First-principles data

stannite Cu2CdSnSe4 (I-42m), vacant Cu site; r²SCAN with HSE06 band edges; E(0/-) - E_VBM 0.04 eV; E_CBM - E(0/-) 0.57 eV
gamma-Si3N4 (Fd-3m), Si interstitial; HSE06; E(4+/2+) - E_VBM 2.29 eV; E_CBM - E(4+/2+) 2.46 eV; E(2+/0) - E_VBM 3.71 eV; E_CBM - E(2+/0) 1.04 eV; E(0/2-) - E_VBM 4.43 eV; E_CBM - E(0/2-) 0.32 eV
Ba2In2O5 (Ima2), interstitial H; DD-RSH-CAM; E(+/-) - E_VBM 2.97 eV; E_CBM - E(+/-) 0.29 eV
Y3ScO6 (Cmc21), N on O's site, site 4a at 0 0.48 0.83; HSE06; E(3+/2+) - E_VBM 0.47 eV; E_CBM - E(3+/2+) 4.92 eV; E(2+/+) - E_VBM 1.12 eV; E_CBM - E(2+/+) 4.27 eV; E(+/0) - E_VBM 1.59 eV; E_CBM - E(+/0) 3.80 eV
ordered AgAlTe1.5Se0.5 (C2), vacant Te site, on the 2a site, fractional coordinates 0, 0.71, 0; HSE06; E(2+/0) - E_VBM 0.58 eV; E_CBM - E(2+/0) 1.49 eV; E(0/-) - E_VBM 1.29 eV; E_CBM - E(0/-) 0.77 eV; E(-/2-) - E_VBM 1.64 eV; E_CBM - E(-/2-) 0.43 eV
2H-MoS2, defect pair of a F substitutional on S and a vacant Mo site; r²SCAN; E(0/-) - E_VBM 0.06 eV; E(-/2-) - E_VBM 0.65 eV
SrPTe3 (P21/c), interstitial H; DD-RSH-CAM; E(+/-) - E_VBM 1.06 eV; E_CBM - E(+/-) 0.89 eV
Ba3MgNb2O9 (P-3m1), Nb on Mg's site; HSE06; E(3+/2+) - E_VBM 3.67 eV; E_CBM - E(3+/2+) 0.60 eV; E(2+/0) - E_VBM 3.80 eV; E_CBM - E(2+/0) 0.47 eV
Hf2N2S (Immm), vacant N site; r²SCAN with HSE06 band edges; E(0/-) - E_VBM 2.92 eV; E_CBM - E(0/-) 0.29 eV; E(-/2-) - E_VBM 3.06 eV
BaPdTeO6 (P312), O vacancy; r²SCAN with HSE06 band edges; E(-/2-) - E_VBM 3.24 eV; E_CBM - E(-/2-) 0.08 eV
Cu2MgSiSeS3 (Cm), Al substitutional on Si; r²SCAN with HSE06 band edges; E(0/-) - E_VBM 0.17 eV; E_CBM - E(0/-) 2.52 eV
bixbyite Sc2O3, vacant O site; DD-RSH-CAM; E(-/2-) - E_VBM 6.70 eV; E_CBM - E(-/2-) 0.59 eV
K2AgAs3Se6 (P21/c), Sr substitutional on Ag; HSE06 (remark: further charges may be stable); E(+/-) - E_VBM 1.45 eV; E_CBM - E(+/-) 0.69 eV
CdTe (P6422), Te-on-Cd antisite; r²SCAN+rVV10 with HSE06 band edges; E(0/-) - E_VBM 0.91 eV; E_CBM - E(0/-) 0.01 eV
MgZnS2 (P-4m2), Al on Zn's site; HSE06; E(+/0) - E_VBM 3.75 eV; E_CBM - E(+/0) 0.06 eV
Mg2C (Fm-3m), interstitial H; r²SCAN with HSE06 band edges (remark: further charges may be stable); E(+/-) - E_VBM 1.37 eV; E_CBM - E(+/-) 0.03 eV
Ba2GeSb4S10 (P42/mbc), Ge-on-Sb antisite, 8h site at (0.13, 0.41, 0); HSE06; E(+/-) - E_VBM 0.63 eV; E_CBM - E(+/-) 1.22 eV
ordered Hf0.5Zr0.5O2 (Pc), defect pair of an Al substitutional on Hf and a Si substitutional on Hf, ordered alloy structure; PBE0; E(0/-) - E_VBM 1.37 eV
ferroelectric LiNbO3 (R3c), La on Li's site; DD-RSH-CAM (remark: further charges may be stable); E(3+/2+) - E_VBM 1.66 eV; E_CBM - E(3+/2+) 4.54 eV; E(2+/+) - E_VBM 4.94 eV; E_CBM - E(2+/+) 1.27 eV
zircon-type HoAsO4, As interstitial; HSE06 (remark: 4f levels left out); E(5+/3+) - E_VBM 1.05 eV; E_CBM - E(5+/3+) 5.02 eV; E(3+/+) - E_VBM 2.34 eV; E_CBM - E(3+/+) 3.73 eV; E(+/0) - E_VBM 4.26 eV; E_CBM - E(+/0) 1.82 eV
ScInTe3 (Cmc21), Mg substitutional on Sc; r²SCAN+rVV10 with HSE06 band edges; E(0/-) - E_VBM 0.03 eV; E_CBM - E(0/-) 1.13 eV
amorphous Si2N2O, interstitial O, mean over sites; HSE06 (remark: this method failed its lab check in oxides; a learned potential made the glass); E(0/-) - E_VBM 1.96 eV; E_CBM - E(0/-) 2.72 eV; E(-/2-) - E_VBM 1.61 eV; E_CBM - E(-/2-) 3.07 eV; E(0/2-) - E_VBM 1.79 eV; E_CBM - E(0/2-) 2.90 eV
Be5Te3Se2 (I-4m2), Co on Be's site, site 4e at 0 0 0.2; r²SCAN with HSE06 band edges (remark: further charges may be stable); E(0/-) - E_VBM 1.77 eV; E_CBM - E(0/-) 0.89 eV
Na3BP2 (P21/c), Si substitutional on B; r²SCAN with HSE06 band edges; E(+/0) - E_VBM 0.93 eV; E_CBM - E(+/0) 1.68 eV; E(0/-) - E_VBM 1.53 eV; E_CBM - E(0/-) 1.08 eV